MoMn2Ga (Fm-3m) by r2SCAN+rVV10 (remark: doubtful) -> net moment per formula unit 5.42 μB